Simulation summary

formula & space group & theory & remark & result \\
\hline
Pd2Y3 & P4/mbm & r2SCAN meta-GGA & - & unit cell volume 241.0 Å³; number of formula units Z 2 \\
TaIO5 & Pma2 & r2SCAN meta-GGA & - & unit cell volume (Z = 2) 201.9 Å³; volume per atom 14.42 Å³ \\
CuPt-ordered Ga2AsSb & R3m & MACE-MPA-0 (machine-learned potential) & - & unit cell volume (hexagonal axes, 12 atoms) 321.6 Å³ \\
rutile RuO2 & - & PET-OMat-S (machine-learned potential) & - & unit cell volume 63.69 Å³; number of atoms in the cell 6 \\
WMo3Ni4O16 & C2 & r2SCAN meta-GGA & - & unit cell volume (48 atoms) 505.9 Å³ \\
CsTcCl5 & C2/m & r2SCAN+rVV10 & - & unit cell volume (14 atoms) 379.4 Å³ \\
LuScO3 & R-3 & r2SCAN meta-GGA & - & unit cell volume (hexagonal axes) 378.0 Å³; number of formula units Z 6 \\
BiSbTe3 & R3m & PBE+D3 & - & unit cell volume (hexagonal axes) 501.9 Å³; number of atoms in the cell 15; volume per atom 33.46 Å³ \\
Ga3In2P2Sb3 & R3m & PET-MAD-S 1.6 (machine-learned potential) & - & unit cell volume (hexagonal axes) 827.9 Å³; number of formula units Z 3 \\
SnAgSb & F-43m & HSE06 hybrid DFT & - & unit cell volume 315.5 Å³; number of atoms in the cell 12 \\
Au4Ag2MgSr & R-3m & r2SCAN meta-GGA & - & unit cell volume (hexagonal axes, 24 atoms) 499.0 Å³ \\
Cu3Ni2Sr & Cmcm & r2SCAN meta-GGA & - & unit cell volume (24 atoms) 377.3 Å³ \\
NbSi7C8 & P3m1 & DFT (PBE) & - & unit cell volume 175.3 Å³; number of formula units Z 1; volume per atom 10.96 Å³ \\
CrCaBa2O6 & Fm-3m & r2SCAN meta-GGA & - & unit cell volume 552.8 Å³; number of atoms in the cell 40; volume per atom 13.82 Å³ \\
TiO(SO4) & C2/c & r2SCAN+rVV10 & - & unit cell volume 659.1 Å³; number of formula units Z 8 \\
TiO2 & Fd-3m & DFT (PBE) & - & unit cell volume 594.1 Å³; number of formula units Z 8 \\
ZnHgSe2 & I-42d & r2SCAN+rVV10 & - & unit cell volume (16 atoms) 406.7 Å³; volume per atom 25.42 Å³ \\
HfTiCN & I-4m2 & DFT (PBEsol) & - & unit cell volume (16 atoms) 173.0 Å³; volume per atom 10.81 Å³ \\
BiSbSeTe2 & Cm & PBE+D3(BJ) & - & unit cell volume 599.2 Å³; number of atoms in the cell 20 \\
GaInY2Se & Cm & HISS & - & unit cell volume (10 atoms) 240.8 Å³ \\
Pt2Pd3Ni3 & Pmmm & GAM & doubtful & unit cell volume (8 atoms) 114.1 Å³ \\
AlMnMoC & P-3m1 & r2SCAN meta-GGA & - & unit cell volume (Z = 2) 98.24 Å³; volume per atom 12.28 Å³ \\
In2Ga2AlAs3P2 & Cm & MACE-MPA-0+D3(BJ) (machine-learned potential) & - & unit cell volume 477.4 Å³; number of formula units Z 2 \\
RhRuCaAs2 & I-4m2 & HSE06 hybrid DFT & - & unit cell volume 176.8 Å³; number of formula units Z 2; volume per atom 17.68 Å³ \\
Ta4Ti6Hg4O25 & P2/c & r2SCAN+U & - & unit cell volume 976.6 Å³; number of formula units Z 2; volume per atom 12.52 Å³ \\
IrNbSr2O6 & Fm-3m & SevenNet-l3i5 (machine-learned potential) & - & unit cell volume 525.1 Å³; number of formula units Z 4; volume per atom 13.13 Å³ \\
Al3Rh5 & Cmmm & HSE06 hybrid DFT & - & unit cell volume (16 atoms) 213.9 Å³; volume per atom 13.37 Å³ \\
Sr2LaMoO6 & P21/c & r2SCAN+U & - & unit cell volume 298.2 Å³; number of atoms in the cell 20; volume per atom 14.91 Å³ \\
half-Heusler BiPtY & - & DFT-LDA & - & unit cell volume (Z = 4) 287.9 Å³ \\
IrBa2O4 & I4/mmm & r2SCAN meta-GGA & - & unit cell volume (Z = 2) 215.2 Å³ \\
hexagonal Ge2Sb2Te5 & P-3m1 & rev-vdW-DF2 & - & unit cell volume 270.8 Å³; number of atoms in the cell 9; volume per atom 30.09 Å³ \\
CuLaSrO4 & I4mm & r2SCAN meta-GGA & - & unit cell volume 183.5 Å³; number of atoms in the cell 14 \\